First-principles data

According to r2SCAN, orthorhombic Au3Gd [Pmmn, orthorhombic] has a magnetization M of 0.0 μB/atom. At the PBE level, monoclinic AlRbGeO4 [Cc, monoclinic] shows a magnetization M of 0.0 μB/atom. According to r2SCAN, trigonal ZnMnCaP2 [P3m1, trigonal] has a magnetization M of 0.0 μB/atom. At the LDA level, Mg2FeBr6 [Fm-3m] shows a magnetization M of 0.4 μB/atom. At the PBEsol level, trigonal Ag2PdMg2Ca [P-3m1, trigonal] shows a magnetization M of 0.0 μB/atom. At the PBE level, tetragonal AlNi2V2 [I4/mmm, tetragonal] shows a magnetization M of 0.1 μB/atom. According to r2SCAN+rVV10, Na4HgAs2 [R-3m] has a magnetization M of 0.0 μB/atom. At the r2SCAN level, orthorhombic BiPO4 [C222_1, orthorhombic] shows a magnetization M of 0.0 μB/atom. At the PBEsol level, monoclinic Pm2O3 [C2/m, monoclinic] (remark: 4f moments left out) shows a magnetization M of 0.0 μB/atom. At the r2SCAN+rVV10 level, hexagonal Cs3OI [P6_3/mmc, hexagonal] shows a magnetization M of 0.0 μB/atom. According to r2SCAN, orthorhombic AlPS [Pnma, orthorhombic] has a magnetization M of 0.0 μB/atom. According to r2SCAN, orthorhombic ThCuRbSe3 [Cmcm, orthorhombic] has a magnetization M of 0.0 μB/atom.